DFT results

Y2HfO5 (Pnma, #62); DFT (r2SCAN); elastic constant (C11) 246 GPa; elastic constant (C12) 119 GPa; elastic constant (C13) 94.9 GPa; elastic constant (C22) 253 GPa; elastic constant (C23) 130 GPa; elastic constant (C33) 258 GPa
boron carbide (B4C) (Cm, #8); hybrid DFT (HSE06); theoretical band gap 3.80 eV; vs measured: B4C (rhombohedral, R-3m): band gap 2.1 eV (298 K, listed as direct)
BaSr2S3 (P-3m1, #164), at 300 K; r2SCAN+rVV10; lattice thermal conductivity within one 100 nm grain (a) 3.8 W/(m K); lattice thermal conductivity within one 100 nm grain (b) 3.8 W/(m K); lattice thermal conductivity within one 100 nm grain (c) 3.0 W/(m K)
Ba5Al5Sb (P-6m2); DFT (r2SCAN); energy of formation -0.54 eV/atom